Task: estimate the HSE06 result for CaIrInSn in Cmc21 (at 2 GPa).
Answer: calculated band-gap energy 0.0 eV

Task: estimate the r²SCAN result for BaZn2Si2 in I4/mmm.
Answer: root-mean-square displacement of barium along the c axis at 298 K 0.100 Å, rms thermal displacement of Ba atoms normal to the c axis at 298 K 0.080 Å, root-mean-square displacement of zinc along the c axis at 298 K 0.093 Å, rms thermal displacement of Zn atoms normal to the c axis at 298 K 0.106 Å, root-mean-square displacement of silicon along the c axis at 298 K 0.079 Å and rms thermal displacement of Si atoms normal to the c axis at 298 K 0.089 Å

Q: What does AM05 give for CaSc2Pt3 in P4/mmm (remark: doubtful: it includes the strain energy of another functional's geometry)?
A: The formation enthalpy is -1.1 eV atom⁻¹.

Task: estimate the r²SCAN with HSE06 band edges result for a Ta vacancy (V_Ta) in LaTa3O9 in C2/m (on the 4i (0.42, 0, 0.26) site) (remark: further charges may be stable).
Answer: zero-phonon line energy E_ZPL for capture of a hole by the defect with charge -2 2.15 eV, relaxation energy E_rel (hole capture, initial charge -2) 1.30 eV and classical activation energy for non-radiative capture of a hole by the defect with charge -2 0.14 eV

Q: What does HSE06 give for Ba2SeS in R-3m?
A: The high-frequency dielectric constant ε∞ is 4.50, the optical refractive index is 2.12, the birefringence δ is 0.002, the sub-bandgap reflectance is 0.129 and the electronic dipole polarizability is 17.7 Å³ per formula unit.

Q: What does SCAN give for TaS2 in R-3m?
A: The calculated band-gap energy is 0.0 eV.

Task: estimate the r²SCAN result for SrPtGe3 in I4mm.
Answer: unit-cell parameter a 4.515 Å, c 10.11 Å, mass density 8.068 g/cm^3, mean NN distance 2.665 Å, shortest Pt–X distance (X in the first shell) 2.479 Å and maximum first-shell bond length around platinum 2.512 Å
Measurements on it find a = 4.486, c = 10.136 Å (BaNiSn3 type, powder, X-ray Rietveld refinement).

Q: What does HSE06 give for the (111) surface of NiSi64 in P-43m (ending in 16 Si over 16 Si and Ni, from the bulk band edges)?
A: The valence band maximum below the vacuum level is 5.2 eV.

Task: estimate the RPA@r²SCAN result for TlIrTe2 in P-3m1.
Answer: formation enthalpy -0.3 eV atom⁻¹

Q: What does r²SCAN give for Sr2ScTaO6 in P4/mmm (on the lattice of Ba2ScTaO6) (remark: doubtful)?
A: The orientationally averaged effective hole mass (harmonic average) is 1.502 m_e.

Q: What does r²SCAN give for a neutral Ni-on-Pt antisite (site 1 of 2) in Pt4Ni3 in R3 (28-atom cell)?
A: The electronic density of states near the Fermi level (within about 0.4 eV) is 1.032 states/eV per atom, the spin polarization near the Fermi level is -56.67 %, the net spin magnetic moment per cell is 17.11 μ_B and the maximum site-projected spin moment is 0.999 μ_B.

Task: estimate the r²SCAN+rVV10 result for Na2S·5H2O in Cmcm.
Answer: occupation n_2p per O atom 5.0, occupied O 2p band center relative to the valence band maximum -4.54 eV, occupation n_1s per H atom 0.4, occupied H 1s band center relative to the valence band maximum -7.43 eV, occupation n_3p per S atom 5.1 and occupied S 3p band center relative to the valence band maximum -0.26 eV

Task: estimate the r²SCAN result for AgAuGa4 in P4/mmm.
Answer: average volume per atom 19 Å3/atom

Task: estimate the r²SCAN+U result for FrFeF6 in R-3m.
Answer: electron effective mass in the ab plane 23 m_e and me*[001] 47 m_e

Task: estimate the r²SCAN result for PtSn2 on Si(110).
Answer: γ_int 0.66 J/m^2

Task: estimate the DD-RSH-CAM result for an O vacancy (V_O) in aragonite calcium carbonate (Wyckoff position 8d at (0.09, 0.03, 0.82)).
Answer: (-1/-2) double acceptor level above the valence band 7.50 eV and (-1/-2) double acceptor level below the conduction band 1.55 eV